crystal & symmetry & method & ρλ figure of merit for basal-plane transport [10⁻¹⁶ Ω m²] & ρλ product along [001] [10⁻¹⁶ Ω m²] \\
\hline
hexagonal molybdenum monophosphide & P-6m2, #187 & TPSS & 12.79 & 9.180 \\